Computed values

Crystal & Symmetry & Theory & Remark & Magnetic moment [μB per formula unit] \\
\hline
Ba2TbSbO6 & Fm-3m & HSEsol & other calculations of this phase find no net moment & 6.0 \\
Eu2SiO4(CO3) & P-1 & DFT-r2SCAN & - & 12.00 \\
CrTaNbC3 & I4mm & DFT-PBE & another spin order may be lower & 1.84 \\
LiGdCu8Cd2Sn4Se4S12 & Pm & DFT-r2SCAN & the magnetic order is undecided & 7.00 \\
KNaTaCl₆ & P3̄1c & r2SCAN+rVV10 & - & 1.00 \\
Cd₂CrO₄ & I4/mmm & DFT-PBE & another spin order may be lower & 1.94 \\
Pt₂CoNi₂Al₃ & R3m & DFT-HSE06 & another spin order may be lower & 2.67 \\
HfFeMg₄ & F4̄3m & DFT-PBEsol & not the ground state & 0.80 \\
Ba3MnFe2O9 & P-6m2 & DFT-r2SCAN & - & 0.00 \\
ReAu₂Cl₆ & R3̄ & HSE06@PBE & not the ground state & 3.00 \\
FeCo₂BeSi₂ & Cmmm & DFT-r2SCAN & the magnetic order is undecided & 0.4 \\
Li₂VO₂ & P3̄m1 & r2SCAN+U & - & 0.00 \\
Nb₁₇V₆Tc₈O₁₆ & P4mm & DFT-r2SCAN & - & 0.00 \\
SrCaBN₂H & Pnma & DFT-r2SCAN & - & 0.00 \\
AsPO₅ & P2₁2₁2₁ & DFT-r2SCAN & - & 0.00 \\
Cr₂MoRh₉ & P3̄m1 & HISS & another spin order may be lower & 5.01 \\